DFT results

| Crystal | Symmetry | Functional | Total magnetic moment [μB per formula unit] | net magnetization [T] |
|---|---|---|---|---|
| Na₃CmCl₆ | R3 | r2SCAN+rVV10 | 7 | 0.31 |